Simulation summary

Compound & Space group & Functional & Result \\
\hline
Mg$_3$AlN$_3$ & R3m & r²SCAN & volume of the unit cell (hexagonal axes) 247.6 Å³; number of formula units Z 3; volume per atom 11.79 Å³ \\
Ni$_2$Ru$_3$Rh$_6$ & P$\bar{1}$ & r²SCAN & unit-cell volume (11 atoms) 144.8 Å³; volume per atom 13.16 Å³ \\
PtCu$_2$ & Immm & LDA & cell volume (6 atoms) 74.19 Å³; volume per atom 12.36 Å³ \\
FrRb$_2$Ag$_3$P$_2$ & R$\bar{3}$m & r²SCAN & volume of the unit cell (hexagonal axes) 716.2 Å³; number of formula units Z 3 \\
Hf$_2$Ni$_2$Sn & P4$_2$/mnm & MACE-MPA-0 (machine-learned potential) & unit cell volume (20 atoms) 337.1 Å³ \\
CaPtSn & P4/nmm & HSE12s & volume of the conventional unit cell (6 atoms) 147.5 Å³; volume per atom 24.58 Å³ \\
Ti$_6$O & P$\bar{3}$1m & CHGNet 0.3.0 (machine-learned potential) & volume of the unit cell (7 atoms) 108.7 Å³ \\
Hf$_4$RuAg$_3$ & P4/mmm & revTPSS & unit cell volume (Z = 1) 147.1 Å³ \\
Cs$_2$Mg$_3$H$_8$ & C2/m & r²SCAN & unit cell volume (Z = 2) 436.5 Å³; volume per atom 16.79 Å³ \\
YZr4O9 & P1 & r²SCAN & cell volume 171.9 Å³; number of atoms in the cell 14 \\
C8H14O6Te2 & P-1 & r²SCAN+D3(BJ) & volume of the unit cell 281.0 Å³; number of formula units Z 1 \\
CdMgZn4Te6 & Cm & PBEsol & unit cell volume (24 atoms) 716.1 Å³ \\
CaAl$_2$Ge$_2$ & C2/m & PBEsol & unit cell volume 211.4 Å³; number of atoms in the cell 10 \\
Sr$_2$Zn$_2$GeSn & P$\bar{6}$m2 & r²SCAN & unit cell volume 158.4 Å³; number of formula units Z 1; volume per atom 26.41 Å³ \\
YAuO2 & P63/mmc & PET-OMAD-S (machine-learned potential) & unit-cell volume 129.1 Å³; number of atoms in the cell 8 \\
Ti$_3$O$_2$ & R$\bar{3}$c & r²SCAN & unit cell volume (hexagonal axes) 333.0 Å³; number of atoms in the cell 30 \\